At the r2SCAN+rVV10 level, CaAl2Se2S2 (R-3m) shows a DOS effective mass of electrons m_de of 0.25 mₑ, a hole density-of-states effective mass of 3.62 mₑ, a minimum CB to CB+1 separation ΔE_min around the CBM of 0.34 eV, an effective electron mass m_n* in the direction of lowest mass of 0.19 mₑ, a m*_e along the heaviest axis of 0.49 mₑ and an energy separation between the CBM and the opposite-spin conduction band edge of 0.00 eV.

At the r2SCAN+rVV10 level, orthorhombic Al2TaSbO8 (Imm2) shows a DOS effective mass of electrons m_de of 0.97 mₑ, a hole density-of-states effective mass of 1.63 mₑ, a minimum CB to CB+1 separation ΔE_min around the CBM of 0.97 eV, an effective electron mass m_n* in the direction of lowest mass of 0.58 mₑ, a m*_e along the heaviest axis of 3.46 mₑ and an energy separation between the CBM and the opposite-spin conduction band edge of 0.00 eV.